| crystal | symmetry | functional | result |
|---|---|---|---|
| Mg4Sn | No. 74 | DFT-r2SCAN | Sn 5s PDOS per atom integrated over occupied states 1.8; EF-referenced center of mass of the occupied Sn 5s partial DOS -7.61 eV; Sn 5p PDOS per atom integrated over occupied states 4.2; EF-referenced center of mass of the occupied Sn 5p partial DOS -2.98 eV |
| Ba2Ir2Sn2N | No. 12 | DFT-r2SCAN | Sn 5p PDOS per atom integrated over occupied states 3.0; EF-referenced center of mass of the occupied Sn 5p partial DOS -2.67 eV; N 2p PDOS per atom integrated over occupied states 4.1; EF-referenced center of mass of the occupied N 2p partial DOS -5.57 eV |
| Pt4Ge2Bi3 | No. 12 | DFT-r2SCAN | Bi 6s PDOS per atom integrated over occupied states 1.9; EF-referenced center of mass of the occupied Bi 6s partial DOS -10.80 eV; Bi 6p PDOS per atom integrated over occupied states 2.9; EF-referenced center of mass of the occupied Bi 6p partial DOS -3.22 eV |
| ZnAl5 | Cm | DFT-r2SCAN | Zn 3d PDOS per atom integrated over occupied states 9.9; EF-referenced center of mass of the occupied Zn 3d partial DOS -7.94 eV; Al 3p PDOS per atom integrated over occupied states 2.2; EF-referenced center of mass of the occupied Al 3p partial DOS -4.59 eV |
| Y3InGe | No. 42 | DFT-r2SCAN | Y 4d PDOS per atom integrated over occupied states 2.0; EF-referenced center of mass of the occupied Y 4d partial DOS -1.79 eV; In 5s PDOS per atom integrated over occupied states 1.1; EF-referenced center of mass of the occupied In 5s partial DOS -5.84 eV; In 5p PDOS per atom integrated over occupied states 2.5; EF-referenced center of mass of the occupied In 5p partial DOS -1.78 eV |
| Fr4PtO4 | I4/m | r2SCAN+rVV10 | Pt 5d PDOS per atom integrated over occupied states 7.7; EF-referenced center of mass of the occupied Pt 5d partial DOS -4.07 eV; O 2p PDOS per atom integrated over occupied states 5.1; EF-referenced center of mass of the occupied O 2p partial DOS -2.81 eV |
| BaBi(PO4)2 | No. 147 | DFT-r2SCAN | P 3p PDOS per atom integrated over occupied states 1.1; occupied P 3p band centre relative to the VBM -5.29 eV; O 2p PDOS per atom integrated over occupied states 5.0; occupied O 2p band centre relative to the VBM -3.16 eV |
| Nb5CrRu10B4 | No. 83 | DFT-r2SCAN | B 2p PDOS per atom integrated over occupied states 2.4; EF-referenced center of mass of the occupied B 2p partial DOS -4.64 eV |
| CsCu5S3 | Pmma | DFT-r2SCAN | Cs 5p PDOS per atom integrated over occupied states 6.0; occupied Cs 5p band centre relative to the VBM -9.48 eV; Cu 3d PDOS per atom integrated over occupied states 9.8; occupied Cu 3d band centre relative to the VBM -2.80 eV; S 3p PDOS per atom integrated over occupied states 5.0; occupied S 3p band centre relative to the VBM -4.32 eV |
| RbKNaCl3 | No. 11 | r2SCAN+rVV10 | Rb 4p PDOS per atom integrated over occupied states 6.0; occupied Rb 4p band centre relative to the VBM -8.51 eV; K 3p PDOS per atom integrated over occupied states 6.0; occupied K 3p band centre relative to the VBM -11.13 eV; Cl 3p PDOS per atom integrated over occupied states 5.8; occupied Cl 3p band centre relative to the VBM -0.81 eV |
| MnRuSn4 | No. 140 | DFT-r2SCAN | Mn 3d PDOS per atom integrated over occupied states 5.5; EF-referenced center of mass of the occupied Mn 3d partial DOS -3.58 eV; Ru 4d PDOS per atom integrated over occupied states 7.6; EF-referenced center of mass of the occupied Ru 4d partial DOS -2.80 eV; Sn 5s PDOS per atom integrated over occupied states 1.5; EF-referenced center of mass of the occupied Sn 5s partial DOS -7.73 eV |
| FeNi2Au | No. 47 | DFT-r2SCAN | Fe 3d PDOS per atom integrated over occupied states 6.6; EF-referenced center of mass of the occupied Fe 3d partial DOS -3.65 eV; Ni 3d PDOS per atom integrated over occupied states 8.8; EF-referenced center of mass of the occupied Ni 3d partial DOS -2.16 eV; Au 5d PDOS per atom integrated over occupied states 9.7; EF-referenced center of mass of the occupied Au 5d partial DOS -5.00 eV |
| ScPtAu2 | No. 139 | DFT-r2SCAN | Sc 3d PDOS per atom integrated over occupied states 1.9; EF-referenced center of mass of the occupied Sc 3d partial DOS -3.23 eV; Pt 5d PDOS per atom integrated over occupied states 9.1; EF-referenced center of mass of the occupied Pt 5d partial DOS -3.31 eV; Au 5d PDOS per atom integrated over occupied states 9.6; EF-referenced center of mass of the occupied Au 5d partial DOS -5.10 eV |
| Rb2Cd3(SO4)3(OH)2·2H2O | No. 36 | DFT-r2SCAN | S 3p PDOS per atom integrated over occupied states 1.2; occupied S 3p band centre relative to the VBM -6.06 eV; O 2p PDOS per atom integrated over occupied states 5.0; occupied O 2p band centre relative to the VBM -2.97 eV |
| LiMg3Zn | No. 63 | DFT-r2SCAN | Zn 3d PDOS per atom integrated over occupied states 10; EF-referenced center of mass of the occupied Zn 3d partial DOS -7.55 eV |
| TaCoRuSn | No. 216 | DFT-r2SCAN | Sn 5s PDOS per atom integrated over occupied states 1.2; occupied Sn 5s band centre relative to the VBM -9.12 eV; Sn 5p PDOS per atom integrated over occupied states 3.0; occupied Sn 5p band centre relative to the VBM -4.35 eV |
| Y2Ir2Sn | No. 15 | DFT-r2SCAN | Sn 5p PDOS per atom integrated over occupied states 2.9; EF-referenced center of mass of the occupied Sn 5p partial DOS -3.41 eV |
| BiSbS3 | No. 62 | r2SCAN+rVV10 | Bi 6s PDOS per atom integrated over occupied states 2.0; occupied Bi 6s band centre relative to the VBM -9.97 eV; Bi 6p PDOS per atom integrated over occupied states 2.2; Sb 5s PDOS per atom integrated over occupied states 1.9; occupied Sb 5s band centre relative to the VBM -7.96 eV; Sb 5p PDOS per atom integrated over occupied states 2.3 |
| MgRuF6 | No. 163 | DFT-r2SCAN | Ru 4d PDOS per atom integrated over occupied states 5.5; occupied Ru 4d band centre relative to the VBM -4.06 eV; F 2p PDOS per atom integrated over occupied states 5.6; occupied F 2p band centre relative to the VBM -4.89 eV |
| Hf5Sn3O | No. 193 | DFT-r2SCAN | O 2p PDOS per atom integrated over occupied states 4.9; EF-referenced center of mass of the occupied O 2p partial DOS -6.72 eV |
| Ca2AgZn5 | No. 63 | DFT-r2SCAN | Ag 4d PDOS per atom integrated over occupied states 9.9; EF-referenced center of mass of the occupied Ag 4d partial DOS -5.08 eV; Zn 3d PDOS per atom integrated over occupied states 10; EF-referenced center of mass of the occupied Zn 3d partial DOS -7.46 eV |
| Y2MnGe3 | No. 25 | DFT-r2SCAN | Y 4d PDOS per atom integrated over occupied states 2.1; EF-referenced center of mass of the occupied Y 4d partial DOS -2.49 eV; Mn 3d PDOS per atom integrated over occupied states 5.6; EF-referenced center of mass of the occupied Mn 3d partial DOS -3.13 eV; Ge 4s PDOS per atom integrated over occupied states 1.3; EF-referenced center of mass of the occupied Ge 4s partial DOS -9.27 eV |
| Mg2Pd3Cu | No. 164 | DFT-r2SCAN | Pd 4d PDOS per atom integrated over occupied states 9.6; EF-referenced center of mass of the occupied Pd 4d partial DOS -3.30 eV; Cu 3d PDOS per atom integrated over occupied states 9.8; EF-referenced center of mass of the occupied Cu 3d partial DOS -2.42 eV |
| NbTe2 | Fmm2 | r2SCAN+rVV10 | Nb 4d PDOS per atom integrated over occupied states 4.3; EF-referenced center of mass of the occupied Nb 4d partial DOS -2.35 eV; Te 5s PDOS per atom integrated over occupied states 1.8; EF-referenced center of mass of the occupied Te 5s partial DOS -11.13 eV; Te 5p PDOS per atom integrated over occupied states 4.2; EF-referenced center of mass of the occupied Te 5p partial DOS -2.76 eV |